We ran r²SCAN on CdClF [P31m] and found that its total spin moment per formula unit is 0.00 μB. We ran r²SCAN on HfAuIn [F$\bar{4}$3m] and found that its total spin moment per formula unit is 0.00 μB. We ran GGA-PBE on Ag$_2$Ba$_2$Te$_2$S [R$\bar{3}$m] and found that its total spin moment per formula unit is 0.00 μB. We ran r²SCAN on Ca$_3$InO [Pm$\bar{3}$m] (remark: the magnetic order is undecided) and found that its total spin moment per formula unit is 0.31 μB. When Pt2Ni3 [I4/mmm] is calculated with r²SCAN, the total spin moment per formula unit is 3.10 μB. We ran r²SCAN+U on Fr$_2$CrCl$_5$·4H$_2$O [C2/c] and found that its total spin moment per formula unit is 3.0 μB. We ran r²SCAN on Ac2S3 [R-3c] and found that its total spin moment per formula unit is 0.00 μB. When Cs$_2$CrO$_4$ [Pnma] is calculated with r²SCAN+U, the total spin moment per formula unit is 0.00 μB. When EuCuSBr [P4/nmm] is calculated with r²SCAN (remark: another spin order may be lower), the total spin moment per formula unit is 6.93 μB. When MnB$_4$ [Immm] is calculated with WC (remark: other calculations of this phase find no net moment), the total spin moment per formula unit is 0.53 μB. When MoP [P$\bar{6}$m2] is calculated with r²SCAN, the total spin moment per formula unit is 0.00 μB. When Fe$_2$AlSi [Fm$\bar{3}$m] is calculated with r²SCAN (remark: the magnetic order is undecided), the total spin moment per formula unit is 0.4 μB. When MnSeO$_3$ [P$\bar{3}$1m] is calculated with r²SCAN+U, the total spin moment per formula unit is 0.00 μB. When ZrNiIn [Pmma] is calculated with r²SCAN, the total spin moment per formula unit is 0.00 μB. We ran r²SCAN on SrHg$_3$Pb [I4mm] and found that its total spin moment per formula unit is 0.00 μB. We ran HSEsol on Cs$_2$PdBr$_5$ [P4/mmm] and found that its total spin moment per formula unit is 0.00 μB.